DFT results

formula & symmetry & method & result \\
\hline
AgCu$_3$ & R-3m & DFT (r2SCAN) & average partial charge on copper by Bader partitioning 0.02 e; average partial charge on silver by Bader partitioning -0.07 e \\
C$_{26}$H$_{18}$N$_6$O$_{12}$ & P-1 & r2SCAN+rVV10 & average partial charge on carbon by Bader partitioning 0.26 e; average partial charge on hydrogen by Bader partitioning 0.19 e; average partial charge on oxygen by Bader partitioning -0.74 e; average partial charge on nitrogen by Bader partitioning -0.21 e \\
Ba$_2$O$_6$RbTe & P2$_1$/c & DFT (r2SCAN) & average partial charge on rubidium by Bader partitioning 0.85 e; average partial charge on barium by Bader partitioning 1.62 e; average partial charge on tellurium by Bader partitioning 3.42 e; average partial charge on oxygen by Bader partitioning -1.25 e \\
KLiTiI6 & P312 & r2SCAN+rVV10 & average partial charge on potassium by Bader partitioning 0.83 e; average partial charge on lithium by Bader partitioning 0.90 e; average partial charge on titanium by Bader partitioning 1.75 e; average partial charge on iodine by Bader partitioning -0.58 e \\
CrW3(PO4)6 & P1 & r2SCAN+U & average partial charge on chromium by Bader partitioning 2.06 e; average partial charge on tungsten by Bader partitioning 3.06 e; average partial charge on phosphorus by Bader partitioning 3.92 e; average partial charge on oxygen by Bader partitioning -1.45 e \\
Na4PuO4(OH)3·2H2O & P-1 & r2SCAN+U & average partial charge on sodium by Bader partitioning 0.89 e; average partial charge on plutonium by Bader partitioning 2.75 e; average partial charge on oxygen by Bader partitioning -1.17 e; average partial charge on hydrogen by Bader partitioning 0.60 e \\
Pd$_5$Sr$_2$Zn$_4$ & Fmmm & DFT (r2SCAN) & average partial charge on strontium by Bader partitioning 1.42 e; average partial charge on palladium by Bader partitioning -0.70 e; average partial charge on zinc by Bader partitioning 0.17 e \\
As$_3$Ni$_2$Pd$_4$ & Amm2 & DFT (r2SCAN) & average partial charge on nickel by Bader partitioning 0.18 e; average partial charge on palladium by Bader partitioning -0.04 e; average partial charge on arsenic by Bader partitioning -0.07 e \\
C$_{15}$H$_{10}$Br$_2$O & P-1 & r2SCAN+rVV10 & average partial charge on carbon by Bader partitioning -0.01 e; average partial charge on oxygen by Bader partitioning -1.11 e; average partial charge on bromine by Bader partitioning -0.09 e \\
BEuS$_4$Sb & Pnma & DFT (r2SCAN) & average partial charge on europium by Bader partitioning 1.57 e; average partial charge on antimony by Bader partitioning 1.23 e; average partial charge on boron by Bader partitioning 1.79 e; average partial charge on sulfur by Bader partitioning -1.15 e \\
Br$_5$Rb$_2$Tl$_2$ & Ima2 & r2SCAN+rVV10 & average partial charge on rubidium by Bader partitioning 0.87 e; average partial charge on thallium by Bader partitioning 0.77 e; average partial charge on bromine by Bader partitioning -0.66 e \\
BaGa$_2$Sb$_2$ & R-3m & r2SCAN+rVV10 & average partial charge on barium by Bader partitioning 1.25 e; average partial charge on gallium by Bader partitioning 0.28 e; average partial charge on antimony by Bader partitioning -0.91 e \\
MoO$_6$Rb$_2$Se & Pnma & DFT (r2SCAN) & average partial charge on rubidium by Bader partitioning 0.89 e; average partial charge on molybdenum by Bader partitioning 2.76 e; average partial charge on selenium by Bader partitioning 1.97 e; average partial charge on oxygen by Bader partitioning -1.09 e \\
BaHfSi2O7 & C2 & DFT (r2SCAN) & average partial charge on barium by Bader partitioning 1.62 e; average partial charge on hafnium by Bader partitioning 2.79 e; average partial charge on silicon by Bader partitioning 3.32 e; average partial charge on oxygen by Bader partitioning -1.58 e \\
Mg$_2$Pd$_3$Si & R-3m & DFT (r2SCAN) & average partial charge on magnesium by Bader partitioning 1.59 e; average partial charge on palladium by Bader partitioning -1.16 e; average partial charge on silicon by Bader partitioning 0.29 e \\
Cs$_2$F$_7$Nb & C2/c & DFT (r2SCAN) & average partial charge on cesium by Bader partitioning 0.94 e; average partial charge on niobium by Bader partitioning 3.15 e; average partial charge on fluorine by Bader partitioning -0.72 e \\
Ag$_2$Na$_2$Te$_4$U & C2/m & r2SCAN+rVV10 & average partial charge on sodium by Bader partitioning 0.86 e; average partial charge on silver by Bader partitioning 0.05 e; average partial charge on uranium by Bader partitioning 1.74 e; average partial charge on tellurium by Bader partitioning -0.89 e \\
Ge$_2$O$_7$Tl$_6$ & P-3 & DFT (r2SCAN) & average partial charge on thallium by Bader partitioning 0.69 e; average partial charge on germanium by Bader partitioning 2.43 e; average partial charge on oxygen by Bader partitioning -1.29 e \\
N$_2$OZr$_2$ & I4/mmm & DFT (r2SCAN) & average partial charge on zirconium by Bader partitioning 2.43 e; average partial charge on oxygen by Bader partitioning -1.31 e; average partial charge on nitrogen by Bader partitioning -1.78 e \\
CuSi$_3$SrY & Fmmm & DFT (r2SCAN) & average partial charge on strontium by Bader partitioning 1.33 e; average partial charge on yttrium by Bader partitioning 1.67 e; average partial charge on copper by Bader partitioning -0.60 e; average partial charge on silicon by Bader partitioning -0.80 e \\
Ba$_2$InSr & P4mm & DFT (r2SCAN) & average partial charge on barium by Bader partitioning 0.47 e; average partial charge on strontium by Bader partitioning 0.84 e; average partial charge on indium by Bader partitioning -1.77 e \\
Ni3Rh3Cu & P63/m & DFT (r2SCAN) & average partial charge on nickel by Bader partitioning 0.11 e; average partial charge on rhodium by Bader partitioning -0.17 e; average partial charge on copper by Bader partitioning 0.17 e \\
Ba2PO3N & Pnma & DFT (r2SCAN) & average partial charge on barium by Bader partitioning 1.58 e; average partial charge on phosphorus by Bader partitioning 3.71 e; average partial charge on oxygen by Bader partitioning -1.59 e; average partial charge on nitrogen by Bader partitioning -2.12 e \\
BrCs$_4$H$_2$I & P2/m & r2SCAN+rVV10 & average partial charge on cesium by Bader partitioning 0.79 e; average partial charge on hydrogen by Bader partitioning -0.77 e; average partial charge on iodine by Bader partitioning -0.79 e; average partial charge on bromine by Bader partitioning -0.84 e \\
GaLiO$_6$Si$_2$ & P2$_1$/c & DFT (r2SCAN) & average partial charge on lithium by Bader partitioning 0.91 e; average partial charge on gallium by Bader partitioning 2.07 e; average partial charge on silicon by Bader partitioning 3.34 e; average partial charge on oxygen by Bader partitioning -1.61 e \\
Zn(NO3)2 & R3 & r2SCAN+rVV10 & average partial charge on zinc by Bader partitioning 1.48 e; average partial charge on nitrogen by Bader partitioning 0.89 e; average partial charge on oxygen by Bader partitioning -0.54 e \\
B$_2$Co$_2$Gd & I4/mmm & DFT (r2SCAN) & average partial charge on gadolinium by Bader partitioning 1.62 e; average partial charge on cobalt by Bader partitioning -0.20 e; average partial charge on boron by Bader partitioning -0.61 e \\
C$_6$CoN$_6$Rb$_3$ & P2$_1$/c & DFT (r2SCAN) & average partial charge on rubidium by Bader partitioning 0.90 e; average partial charge on cobalt by Bader partitioning 1.01 e; average partial charge on carbon by Bader partitioning 0.86 e; average partial charge on nitrogen by Bader partitioning -1.48 e \\
ordered Ta$_{2.5}$Nb$_{0.5}$Pt & P-4m2 & DFT (r2SCAN) & average partial charge on tantalum by Bader partitioning 0.72 e; average partial charge on niobium by Bader partitioning 0.72 e; average partial charge on platinum by Bader partitioning -2.16 e \\
CaSi$_2$Zn$_6$ & P4/mmm & DFT (r2SCAN) & average partial charge on calcium by Bader partitioning 1.37 e; average partial charge on zinc by Bader partitioning 0.02 e; average partial charge on silicon by Bader partitioning -0.75 e \\
Ba$_2$CsI$_8$Y & P2/m & r2SCAN+rVV10 & average partial charge on cesium by Bader partitioning 0.82 e; average partial charge on barium by Bader partitioning 1.53 e; average partial charge on yttrium by Bader partitioning 2.00 e; average partial charge on iodine by Bader partitioning -0.74 e \\
Ba3AlSe4Cl & Pnma & r2SCAN+rVV10 & average partial charge on barium by Bader partitioning 1.50 e; average partial charge on aluminum by Bader partitioning 2.25 e; average partial charge on selenium by Bader partitioning -1.48 e; average partial charge on chlorine by Bader partitioning -0.85 e \\